Calculated properties

## hexagonal Ta4V3 in P6/mmm
PBEsol+DMFT results
Sommerfeld parameter γ: 21.294 mJ/(mol K²)

## hexagonal CaHg2 in P6/mmm
DFT-r2SCAN results
CV at 50 K: 45.6 J/(mol K)
CV at 100 K: 63.9 J/(mol K)
CV at 200 K: 71.7 J/(mol K)
CV at 298 K: 73.5 J/(mol K)
CV at 600 K: 74.4 J/(mol K)
CV at 1000 K: 74.7 J/(mol K)

## orthorhombic CuAsTe in Pnma
DFT-r2SCAN results
CV at 50 K: 28.5 J/(mol K)
CV at 100 K: 53.4 J/(mol K)
CV at 200 K: 68.1 J/(mol K)
CV at 298 K: 71.7 J/(mol K)
CV at 600 K: 74.1 J/(mol K)
CV at 1000 K: 74.4 J/(mol K)

## orthorhombic CaCuAl in Pnma
DFT-r2SCAN results
energy above the hull (EAH): 5 meV atom⁻¹
atomization energy per atom: 3.48 eV per atom
electronic density of states at the Fermi level N(EF): 0.30 per eV per atom
bare linear specific-heat coefficient γb: 2.13 mJ/(mol K²)
mass per unit volume: 3.67 g/cm^3